First-principles data

At the r2SCAN level, GaNb in contact with a-HfSiO4 (remark: a learned potential made the glass) shows a work function of the separated electrode of 4.32 eV and an ideal work of separation with unrelaxed surfaces of 0.661 J m⁻².
According to r2SCAN, crystalline NbAlN2 in contact with a-Al2O3, with 2 O/nm² at the interface (remark: a learned potential made the glass) has a work function of the separated electrode of 4.553 eV and an ideal work of separation with unrelaxed surfaces of 3.537 J m⁻².
At the r2SCAN level, largely disordered Tl on amorphous HfSiO4 with 7 O/nm² between them (remark: a learned potential made the glass) shows a work function of the separated electrode of 3.490 eV.
According to r2SCAN, crystalline W3Ir in contact with a-HfSiO4, with 4.5 O/nm² at the interface (remark: a learned potential made the glass) has a work function of the separated electrode of 5.138 eV and an ideal work of separation with unrelaxed surfaces of 1.250 J m⁻².